First-principles data

FeB-type TiSi (Pnma) by r2SCAN0 → volume of the unit cell (8 atoms) 115.4 Å³
LuO3Rh perovskite by DFT-r2SCAN → unit-cell volume 222.4 Å³, number of atoms in the cell 20
GaNb2AsS4 (P-3m1) by DFT-PBE → unit-cell volume 158.4 Å³, number of formula units Z 1
Cl6TeZn4 (F-43m, cubic) by r2SCAN+rVV10 → unit-cell volume 1397 Å³, number of formula units Z 4